First-principles data

ZnSnAs2 in R3m; r²SCAN+rVV10; distance to the convex hull 41 meV atom⁻¹; cohesive energy of the solid 3.03 eV per atom; total DOS at the Fermi energy 0.017 per eV per atom; unenhanced Sommerfeld coefficient γ 0.16 mJ/(mol K²); density ρ 5.55 g/cm³; formation energy with SOC -0.207 eV per atom [experiment: ZnSnAs2 (I-42d): density 5.53 g/cm³ (298 K, pycnometry), formation enthalpy -58.6 kJ/mol]